First-principles data

With DFT-PBEsol, we obtain for Fe7Pt2Co5 in P4/mmm a volume of the unit cell of 163.2 Å³, a number of formula units Z of 1 and a volume per atom of 11.66 Å³. With r²SCAN+rVV10, we obtain for ZrScF$_7$ in Imm2 a unit-cell volume (Z = 4) of 502.2 Å³. With DFT-r2SCAN, we obtain for Sn$_2$CrLa$_6$S$_{14}$ in P1 a volume of the conventional unit cell (Z = 1) of 562.1 Å³. With DFT-r2SCAN, we obtain for Fe$_4$Cr in Fmmm a volume of the conventional unit cell (20 atoms) of 230.8 Å³.